DFT results

Compound & Space group & Functional & Average imaginary part of the interband relative permittivity (800–2500 nm) \\
\hline
MgHfPd3 & Cm & r2SCAN & 26 \\
CaIr$_2$Al$_{10}$ & Cmcm & r2SCAN & 34 \\
Ti$_8$In$_4$BN$_3$ & P$\bar{3}$m1 & r2SCAN & 31 \\
Sc$_5$Ru$_4$Cu & P4/mmm & r2SCAN & 23 \\
Ti$_4$Mn$_3$Pt & Pmmm & r2SCAN & 37 \\
Hf$_5$PdSb$_3$ & P6$_3$/mcm & r2SCAN & 42 \\
HfNi$_2$Cu & Pmmn & r2SCAN & 31 \\
Ru3CuGa4 & Pmmm & r2SCAN & 24 \\